- VW3 (space group Immm), on the lattice of TaW3: r²SCAN electron-phonon coupling constant λ 0.180, electrons' mean free path at 300 K 20.11 nm